Calculations on yttrium gold silicide (Y2Au2Si3) (Cmcm, No. 63) with DFT-r2SCAN yield a mean atoms-in-molecules (AIM) charge on Y of 1.67 e, a mean atoms-in-molecules (AIM) charge on Au of -1.00 e and a mean atoms-in-molecules (AIM) charge on Si of -0.45 e.
Calculations on ordered Cs0.75K0.25Te (Immm, No. 71) with r²SCAN+rVV10 yield an electron m* (∥ b) of 0.14 m_e and an a-axis electron effective mass of 2.2 m_e.